Calculated properties

formula	symmetry	system	functional	remark	result	observed
Mg₃FeO₄	P1̄, no. 2	-	r2SCAN+U	-	electrons per atom (filled shells, Fe 3d) 6.2; band centre from the valence band top (filled shells, Fe 3d) -3.50 eV; electrons per atom (filled shells, O 2p) 5.5; band centre from the valence band top (filled shells, O 2p) -4.09 eV	-
Tl2AgMnBr6	R-3	-	HSE06	-	computed gap of one spin 4.18 eV	-
HfTaFe	I4mm, no. 107	-	r²SCAN	-	nearest neighbours (Ta–Fe) 2.63 Å; nearest neighbours (Hf–Fe) 2.78 Å	-
Cu2ZnSnSe2S2	Fmm2	-	HSE06	-	computed band gap 0.8 eV	-
Cs₃TiBr₆	C2/c, no. 15	-	r2SCAN+U+rVV10	-	formation energy -1.8 eV/atom	Cs3TiBr6 (phase not stated): formation enthalpy = -2.008 eV/atom
SrMn₂OTe₂	Pmmn, no. 59	-	HSE06	-	computed band gap 2.8 eV	-
La₄Al₅Br₂	Cmmm, no. 65	-	r²SCAN	-	unscreened plasma energy of free electrons 1.82 eV; least unscreened plasma energy over polarisations 1.48 eV; lowest plasmon 11.63 eV; sunlight absorbed by an opaque piece 53 %; daylight through a 10 nm film 35 %; width of hyperbolic range 0.00 eV	-
C₁₆H₈N₂	P1̄, no. 2	at 1 GPa	SCC-DFTB+LJ (tight binding)	doubtful	electron effective mass 9.21 m_e	-